compound & space group & system & method & remark & κ$_L$ along a in a single 100 nm grain [W/mK] & lattice thermal conductivity along the b axis within a single 100 nm grain [W/mK] & lattice contribution to the thermal conductivity along c within one grain of size 100 nm [W/mK] \\
\hline
BiY$_3$O$_3$ & C2/m, no. 12 & T/K = 300 & r2SCAN meta-GGA & - & 1.5 & 2.0 & 1.2 \\
NiSO$_4$ & Cmcm, no. 63 & T/K = 600 & r2SCAN+U & - & 5.3 & 3.5 & 3.9 \\
AlSe & P6$_3$mc, no. 186 & T/K = 600 & r2SCAN+rVV10 & - & 9.9 & 9.9 & 0.48 \\
PtSO$_4$ & P4$_2$/m, no. 84 & T/K = 600 & r2SCAN meta-GGA & - & 5.6 & 5.6 & 6.8 \\
RhSmO$_3$ & Pnma, no. 62 & T/K = 600 & r2SCAN meta-GGA & - & 3.3 & 2.9 & 2.7 \\
A-type Pr2O3 & P-3m1 & at 300 K & r2SCAN meta-GGA & - & 4.0 & 4.0 & 3.5 \\
ordered CuInTe$_{1.5}$S$_{0.5}$ & C2, no. 5 & T/K = 300 & r2SCAN+rVV10 & - & 2.8 & 2.8 & 2.8 \\
InTeO$_3$Cl & P2$_1$/c, no. 14 & T/K = 300 & r2SCAN+rVV10 & - & 1.0 & 3.4 & 3.9 \\
CrSrAsO$_6$ & P312, no. 149 & T/K = 600 & r2SCAN+U & - & 2.7 & 2.7 & 1.4 \\
tetragonal MoNd$_2$O$_6$ & I4$_1$/acd, no. 142 & T/K = 600 & r2SCAN meta-GGA & - & 2.1 & 2.1 & 1.2 \\
TlKO$_2$ & R$\bar{3}$m, no. 166 & T/K = 300 & r2SCAN meta-GGA & - & 4.4 & 4.4 & 2.0 \\
Ba2 In1 Se5 Tm1 & Cmc2$_{1}$ & 600 K & r2SCAN+rVV10 & - & 1.3 & 0.46 & 0.59 \\
Ni2MnPtO8 & P2/m & at 600 K & r2SCAN+U & metallic, and in good metals electrons carry most of the heat; the lattice part leaves out scattering by electrons, so may be too high & 4.9 & 8.0 & 5.5 \\
Ga$_4$InAgTe$_8$ & C2, no. 5 & T/K = 300 & r2SCAN+rVV10 & - & 1.4 & 1.5 & 1.4 \\
AgCaF$_4$ & I4/mcm, no. 140 & T/K = 300 & r2SCAN meta-GGA & - & 2.8 & 2.8 & 3.3 \\
MgTe & P6$_3$/m, no. 176 & T/K = 300 & r2SCAN+rVV10 & - & 0.76 & 0.76 & 2.4 \\